Calculations on Cr$_5$S$_6$ [C2/m, monoclinic] with r²SCAN yield a cell volume V (Z = 2) of 371.1 Å³.